When V2Ru3Cu (P4/mmm) is calculated with DFT (r2SCAN), the volume per atom is 13.1 Å^3/atom.
When Pb2CoTeO6 (R-3) is calculated with r2SCAN+U, the Bader partial charge averaged over Pb sites is 1.45 e, the Bader partial charge averaged over Co sites is 1.48 e, the Bader partial charge averaged over Te sites is 3.40 e and the Bader partial charge averaged over O sites is -1.30 e.
When TlInSn2Br6 (R3) is calculated with r2SCAN+rVV10 shifted to the HSE06 gap, the long-wavelength refractive index is 2.27, the electronic part of the relative permittivity (ε_el) is 5.15, the refractive index at 589 nm is 2.42, the double refraction at long wavelengths is 0.032, the birefringence (λ = 589 nm) is 0.026 and the Abbe number is 11.
When S substituting for O in Cs3IO5 (Cmcm) (8g site (0.19, 0.75, 0.25), chemical potentials set by the decomposition products) is calculated with r2SCAN with HSE06 band edges (remark: further charges may be stable), the defect formation energy at the valence band maximum (q = +1) is 7.00 eV and the defect formation energy at the valence band maximum (q = 0) is 8.66 eV.
We ran DFT-PBEsol on AgCu5 (R32) and found that its N(E) within ~0.2 eV of E_F is 0.329 states/eV per atom.
When PdVSe2 (C2/m) is calculated with DFT (r2SCAN), the mass density is 7.23 g cm⁻³, the energy relative to competing phases is 149 meV atom⁻¹, the atomisation energy per atom is 4.06 eV/atom and the DOS at E_F is 0.67 per eV per atom.
When BaNi3Zn2 (P6/mmm) is calculated with DFT (r2SCAN) (remark: metallic, and in good metals electrons carry most of the heat), the electronic thermal conductivity from the Wiedemann–Franz law at 300 K is 48 W m-1 K-1, the ratio of bulk modulus to shear modulus is 2.12, the longitudinal speed of sound is 4.52 km s⁻¹, the shear sound velocity is 2.43 km s⁻¹, the average acoustic velocity is 2.71 km s⁻¹, the Debye temperature T_D is 319 K and the κ_ph,min is 0.82 W m-1 K-1.
We ran r2SCAN+rVV10 with HSE06 band edges on F substituting for S in Se2S (C2) (growth conditions most conducive to defect formation) and found that its defect formation energy at the valence band maximum (q = +1) is 0.65 eV, its defect formation energy at the valence band maximum (q = 0) is 1.03 eV and its defect formation energy at the valence band maximum (q = -1) is 2.12 eV.